Within r2SCAN meta-GGA, orthorhombic CsKSiF2Br2Cl2 [F222] is found to have an energy of mixing from Cs2SiF2Br2Cl2 and K2SiF2Br2Cl2 in the Fmmm structure of 13.95 meV/atom.